DFT results

Q: What does r2SCAN give for Rb2Ni3S4 in Fmmm (at 600 K)?
A: The frequency below which phonons contribute 50% of κ_L in 100 nm grains is 65 cm⁻¹ and the frequency below which phonons contribute 90% of κ_L in 100 nm grains is 177 cm⁻¹.

Q: What does r2SCAN give for Sm3WO6(BO3) in P63 (at 300 K)?
A: The frequency below which phonons contribute 50% of κ_L in 100 nm grains is 55 cm⁻¹ and the frequency below which phonons contribute 90% of κ_L in 100 nm grains is 176 cm⁻¹.

Q: What does r2SCAN+rVV10 give for RbSb2 in C2/m (at 600 K)?
A: The frequency below which phonons contribute 50% of κ_L in 100 nm grains is 31 cm⁻¹ and the frequency below which phonons contribute 90% of κ_L in 100 nm grains is 72 cm⁻¹.

Q: What does r2SCAN+rVV10 give for Ba2SrCaTe4 in P2/m (at 300 K)?
A: The frequency below which phonons contribute 50% of κ_L in 100 nm grains is 52 cm⁻¹ and the frequency below which phonons contribute 90% of κ_L in 100 nm grains is 90 cm⁻¹.

Q: What does r2SCAN+U give for orthorhombic CoFeO₅P in Pnma (at T = 300 K)?
A: The frequency below which phonons contribute 50% of κ_L in 100 nm grains is 82 cm⁻¹ and the frequency below which phonons contribute 90% of κ_L in 100 nm grains is 275 cm⁻¹.

Task: estimate the r2SCAN result for rhombohedral ScZn₂BiO₆ in R3 (at T = 600 K).
Answer: frequency below which phonons contribute 50% of κ_L in 100 nm grains 59 cm⁻¹ and frequency below which phonons contribute 90% of κ_L in 100 nm grains 245 cm⁻¹

Task: estimate the r2SCAN+U result for rhombohedral MnZrB₂O₆ in R3̄ (at T = 300 K).
Answer: frequency below which phonons contribute 50% of κ_L in 100 nm grains 106 cm⁻¹ and frequency below which phonons contribute 90% of κ_L in 100 nm grains 236 cm⁻¹

Q: What does r2SCAN+U give for cubic NiMg₃O₄ in Pm3̄m (at T = 600 K)?
A: The frequency below which phonons contribute 50% of κ_L in 100 nm grains is 179 cm⁻¹ and the frequency below which phonons contribute 90% of κ_L in 100 nm grains is 410 cm⁻¹.

Task: estimate the r2SCAN+U result for melilite-type MnEu₂Si₂O₇ (at T = 300 K).
Answer: frequency below which phonons contribute 50% of κ_L in 100 nm grains 41 cm⁻¹ and frequency below which phonons contribute 90% of κ_L in 100 nm grains 222 cm⁻¹

Task: estimate the r2SCAN result for monoclinic Ga₆Sr₅O₁₄ in P2₁/c (at T = 600 K).
Answer: frequency below which phonons contribute 50% of κ_L in 100 nm grains 59 cm⁻¹ and frequency below which phonons contribute 90% of κ_L in 100 nm grains 350 cm⁻¹

Task: estimate the r2SCAN+rVV10 result for Tl4ThTe4 in C2/m (at 300 K).
Answer: frequency below which phonons contribute 50% of κ_L in 100 nm grains 18 cm⁻¹ and frequency below which phonons contribute 90% of κ_L in 100 nm grains 104 cm⁻¹

Task: estimate the r2SCAN result for Nd2O3 in Ia-3 (at 600 K).
Answer: frequency below which phonons contribute 50% of κ_L in 100 nm grains 55 cm⁻¹ and frequency below which phonons contribute 90% of κ_L in 100 nm grains 133 cm⁻¹

Task: estimate the r2SCAN+U result for tetragonal AlFeMgO₄ in P4₁22 (at T = 600 K).
Answer: frequency below which phonons contribute 50% of κ_L in 100 nm grains 100 cm⁻¹ and frequency below which phonons contribute 90% of κ_L in 100 nm grains 257 cm⁻¹

Task: estimate the r2SCAN result for orthorhombic SrYO₄B in Pnma (at T = 600 K).
Answer: frequency below which phonons contribute 50% of κ_L in 100 nm grains 75 cm⁻¹ and frequency below which phonons contribute 90% of κ_L in 100 nm grains 285 cm⁻¹

Task: estimate the r2SCAN result for cubic Mg₆SiO₈ in Fm3̄m (at T = 300 K).
Answer: frequency below which phonons contribute 50% of κ_L in 100 nm grains 167 cm⁻¹ and frequency below which phonons contribute 90% of κ_L in 100 nm grains 391 cm⁻¹

Task: estimate the r2SCAN result for monoclinic AuYO₃ in P2₁/m (at T = 300 K).
Answer: frequency below which phonons contribute 50% of κ_L in 100 nm grains 95 cm⁻¹ and frequency below which phonons contribute 90% of κ_L in 100 nm grains 245 cm⁻¹

Q: What does r2SCAN+rVV10 give for triclinic MgAs₂F₁₂ in P1̄ (at T = 300 K)?
A: The frequency below which phonons contribute 50% of κ_L in 100 nm grains is 55 cm⁻¹ and the frequency below which phonons contribute 90% of κ_L in 100 nm grains is 248 cm⁻¹.

Q: What does r2SCAN give for rhombohedral EuOF (at T = 300 K)?
A: The frequency below which phonons contribute 50% of κ_L in 100 nm grains is 95 cm⁻¹ and the frequency below which phonons contribute 90% of κ_L in 100 nm grains is 225 cm⁻¹.

Q: What does r2SCAN+U give for orthorhombic Cr₂Ni₃O₈ in C222₁ (at T = 300 K)?
A: The frequency below which phonons contribute 50% of κ_L in 100 nm grains is 87 cm⁻¹ and the frequency below which phonons contribute 90% of κ_L in 100 nm grains is 169 cm⁻¹.

Task: estimate the r2SCAN+U result for orthorhombic CoBi₃O₇ in Ama2 (at T = 300 K).
Answer: frequency below which phonons contribute 50% of κ_L in 100 nm grains 47 cm⁻¹ and frequency below which phonons contribute 90% of κ_L in 100 nm grains 221 cm⁻¹

Q: What does r2SCAN give for Ba4PtTi2O10 in Cmce (at 300 K)?
A: The frequency below which phonons contribute 50% of κ_L in 100 nm grains is 68 cm⁻¹ and the frequency below which phonons contribute 90% of κ_L in 100 nm grains is 373 cm⁻¹.

Q: What does r2SCAN+rVV10 give for monoclinic BaGeS₂ in P2₁/c (at T = 300 K)?
A: The frequency below which phonons contribute 50% of κ_L in 100 nm grains is 46 cm⁻¹ and the frequency below which phonons contribute 90% of κ_L in 100 nm grains is 173 cm⁻¹.

Task: estimate the r2SCAN result for trigonal CoZnSr₂O₂Se₂ in P3m1 (at T = 600 K).
Answer: frequency below which phonons contribute 50% of κ_L in 100 nm grains 72 cm⁻¹ and frequency below which phonons contribute 90% of κ_L in 100 nm grains 145 cm⁻¹

Task: estimate the r2SCAN+U result for monoclinic Mn₂CuCaBa₂F₁₄ in C2/c (at T = 300 K).
Answer: frequency below which phonons contribute 50% of κ_L in 100 nm grains 43 cm⁻¹ and frequency below which phonons contribute 90% of κ_L in 100 nm grains 220 cm⁻¹